Simulation summary

VO (vanadium(II) oxide) (No. 160); r2SCAN+U; cell volume V (hexagonal axes, Z = 27) 553.5 Å³
LaMn3N (Pm-3m); DFT-r2SCAN; volume of the conventional unit cell (Z = 1) 76.35 Å³
Er2CuP2 (No. 194); DFT-r2SCAN; conventional cell volume (10 atoms) 187.3 Å³
Li2ScRhO4 (No. 10); DFT-r2SCAN; cell volume 76.77 Å³; number of atoms in the cell 8; volume per atom 9.596 Å³
K2Se (dipotassium selenide) (No. 62); MS-B86bl; cell volume V (12 atoms) 443.6 Å³
cubic titanium(IV) carbide; DFT-PBEsol; volume of the unit cell 79.21 Å³; number of atoms in the cell 8
Li3Pu3TaS8 (R-3m); DFT-r2SCAN; conventional cell volume (hexagonal axes) 982.3 Å³; number of atoms in the cell 45
Rb2PdF6 (No. 225); DFT-r2SCAN; volume of the unit cell 623.2 Å³; number of atoms in the cell 36
tulameenite (FePt2Cu); r2SCAN+rVV10; unit cell volume (Z = 1) 54.12 Å³; volume per atom 13.53 Å³
Cu2NiO3 (P-1); r2SCAN+U+rVV10; unit-cell volume 463.7 Å³; number of atoms in the cell 48
Pd5Se (No. 2); DFT (LDA); unit-cell volume (6 atoms) 87.98 Å³
PtSe2 (platinum(IV) selenide) (No. 164); HSE06+D3; unit cell volume (Z = 1) 57.21 Å³
spinel MgSc2Se4 (Fd-3m); DFT (LDA); unit-cell volume 1345 Å³; number of atoms in the cell 56
Cs2MoCl6 (caesium hexachloromolybdate(IV)) (No. 225); MACE-MPA-0 (machine-learned potential); cell volume V (Z = 4) 1254 Å³
MgCdZnSe3 (No. 1); DFT-r2SCAN; unit-cell volume (Z = 2) 309.9 Å³; volume per atom 25.83 Å³
NbPt2 (No. 71); DFT-r2SCAN; volume of the conventional unit cell (6 atoms) 94.93 Å³; volume per atom 15.82 Å³